DFT results

Calculations on U2Pt2In (P4/mbm) with r2SCAN (remark: the magnetic order is undecided) yield a largest atomic magnetic moment of 2.17 μB, a J_s of 0.00 T, an abs(P(E_F)) of 0.0 % and an energy of the lowest non-ferromagnetic order relative to the ferromagnetic state of -10 meV per magnetic atom.

With PET-OMAD-S (machine-learned potential), we obtain for CaGa (Cmcm) an atomic volume of 25 Å^3/atom.

Calculations on KBe4AsSe3 (Amm2) with rev-vdW-DF2 yield a density of 3.34 g/cc and a signed distance to the hull of all other phases (positive above) of 54 meV per atom.

With r2SCAN, we obtain for LiPt2Sn (Fm-3m) a density of 13.71 g/cc, an E_coh of 4.66 eV atom⁻¹ and a density of states at the Fermi energy of 0.40 per eV per atom.

Calculations on V3Re5B4 (P1) with r2SCAN yield a K_0 of 347 GPa.

Calculations on LaNi3 (R-3m) (double counting: fixed, kelvin: 600) with PBEsol+DMFT at 600 K with a fixed double counting, paramagnetic yield a computed paramagnetic-phase band gap from dynamical mean-field theory of 0.0 eV, a DMFT mass enhancement of 1.6, a Sommerfeld constant per formula unit calculated within DMFT of 17.7 mJ/(mol K²), a largest long-lived local moment along one axis in paramagnetic DMFT of 0.1 μB and a largest instantaneous local magnetic moment along one axis from DMFT of 1.02 μB.

With r2SCAN, we obtain for LiN (Pmmm) a density of 1.91 g/cc, a signed distance to the hull of all other phases (positive above) of -44 meV per atom and a density of states at the Fermi energy of 0.20 per eV per atom.

Calculations on LiNiMnO4 (Imma) (double counting: following, kelvin: 600) with PBEsol+DMFT at 600 K, paramagnetic yield a largest long-lived local moment along one axis in paramagnetic DMFT of 2.9 μB and a largest instantaneous local magnetic moment along one axis from DMFT of 3.12 μB.

Calculations on Zr5In3Al (P63/mcm) with r2SCAN yield a formation energy of -0.4 eV atom⁻¹.

With r2SCAN, we obtain for YCuTe2 (P3m1) an effective mass of electrons of 0.52 m_e.

Calculations on RbCuO (Cmcm) with PET-OMAD, quasi-harmonic to first order (on a structure that the potential relaxed and DFT didn't) yield an average linear thermal expansion coefficient at room temperature (machine-learning potential) of 17.0 ppm/°C, a linear thermal expansion coefficient along the a axis at room temperature from a machine-learning potential of 24.6 ppm/°C, a b-axis CTE at room temperature (ML potential) of -11.6 ppm/°C and a linear thermal expansion coefficient α_c at room temperature calculated with a machine learning interatomic potential of 38.0 ppm/°C.

Calculations on Sr2FeO3F (P4/nmm) (transition: Néel) with r2SCAN+U fit to orders yield a mean-field T_N from exchange constants fitted to magnetic orderings of 806 K, a θ_CW (fit to energies of magnetic configurations) of -895 K, a magnon band width W_mag (fit to spin configurations) of 84 meV and a magnon velocity from energy mapping of 34.5 km/s.